According to r2SCAN+D3(BJ), an isolated sheet of monoclinic Bi2Sb4Se3Te6 [Cm, #8] (2 layers thick) has an effective mass of electrons of 0.10 mₑ.

According to r2SCAN, monoclinic TlRb2F3 [C2/m, #12] has an effective mass of electrons of 0.75 mₑ.

At the PBEsol level, BaZrN2 [P4/nmm] (-1.5% uniaxial strain along [001]) shows an effective mass of electrons of 0.25 mₑ.

According to PBEsol, Pb3Be2S5 [C2/m] has an effective mass of electrons of 0.20 mₑ.

According to r2SCAN, tetragonal SnMgK2O4 [I-4, #82] has an effective mass of electrons of 0.45 mₑ.

At the r2SCAN level, triclinic SnPbTl2F6 [P1, #1] shows an effective mass of electrons of 0.92 mₑ.

At the vdW-DF2 level, Y5AgSe8 [I-4] shows an effective mass of electrons of 1.11 mₑ.

According to r2SCAN, orthorhombic ordered FrRb3Te0.5Se1.5 [Fmm2, #42] has an effective mass of electrons of 0.32 mₑ.

According to r2SCAN+rVV10, triclinic C10H10CuN6O6 [P-1, #2] has an effective mass of electrons of 36.00 mₑ.

At the mBEEF level, monoclinic Ba4ClF7 [Pm, #6] shows an effective mass of electrons of 0.56 mₑ.

At the HLE17 level, rhombohedral ordered Cs0.5K0.5InF3 [R3, #146] ((10-10) in-plane biaxial strain of +2.4%) (remark: doubtful) shows an effective mass of electrons of 0.82 mₑ.

According to r2SCAN+rVV10, triclinic C15H15NSe2 [P-1, #2] has an effective mass of electrons of 3.00 mₑ.

According to r2SCAN+rVV10, monoclinic SbOBr [C2/m, #12] has an effective mass of electrons of 0.46 mₑ.

At the r2SCAN+rVV10 level, rhombohedral Na2CsSbBr6 [R3, #146] shows an effective mass of electrons of 11.00 mₑ.

At the r2SCAN+rVV10 level, orthorhombic ZnSrBaSe3 [Pnma, #62] shows an effective mass of electrons of 0.47 mₑ.

According to r2SCAN+rVV10, hexagonal AgK4CsP2 [P63/mmc, #194] has an effective mass of electrons of 0.27 mₑ.

At the GAM level, tetragonal Ta2BiInO8 [I-4, #82] (remark: doubtful) shows an effective mass of electrons of 0.97 mₑ.

According to HSE06, monoclinic Cu2SrSe2 [C2/c, #15] has an effective mass of electrons of 0.39 mₑ.

At the r2SCAN level, rhombohedral Sr2CsAtO6 [R3, #146] shows an effective mass of electrons of 1.20 mₑ.

According to GAM, Al5P2AsSb2 [I-4m2] has an effective mass of electrons of 0.27 mₑ.

According to rVV10, C6H8Cl2N2Pd [P2/c] (-1% biaxial strain in the (010) plane) has an effective mass of electrons of 1.63 mₑ.

According to r2SCAN+rVV10, triclinic UCsH2Br8 [P-1, #2] has an effective mass of electrons of 25.00 mₑ.

At the r2SCAN level, rhombohedral CsTlB2H8 [R-3m, #166] shows an effective mass of electrons of 1.20 mₑ.

According to r2SCAN+rVV10, monoclinic ZnLiBr3 [P21/m, #11] has an effective mass of electrons of 0.39 mₑ.